When manganese(III) fluoride (MnF₃) (C2/c, No. 15) (element: Li) is calculated with r2SCAN+U, the mean binding energy of Li in the voids is 4.08 eV per atom, the mean voltage on filling with Li is 4.08 V, the swelling on filling with Li is 7.8 %, the Li atoms taken up per formula unit is 0.5 and the energy above rivals once filled with Li is 29 meV per atom. When CuNiF₆ (P1̄, No. 2) (element: Li) is calculated with DFT-r2SCAN, the mean binding energy of Li in the voids is 5.69 eV per atom, the mean voltage on filling with Li is 5.69 V, the swelling on filling with Li is 11.1 %, the Li atoms taken up per formula unit is 1 and the energy above rivals once filled with Li is 28 meV per atom. When Fe₂Cr₃O₁₂ (R32, No. 155) (element: Li) is calculated with r2SCAN+U, the mean binding energy of Li in the voids is 3.23 eV per atom, the mean voltage on filling with Li is 3.23 V, the swelling on filling with Li is -2.3 %, the Li atoms taken up per formula unit is 1 and the energy above rivals once filled with Li is 74 meV per atom. We ran r2SCAN+U on NiInF₆ (P312, No. 149) (element: Li) and found that its mean binding energy of Li in the voids is 6.39 eV per atom, its mean voltage on filling with Li is 6.39 V, its swelling on filling with Li is 3.6 %, its energy above rivals once filled with Li is -6 meV per atom and its mean voltage of filling it with Li is 6.39 V.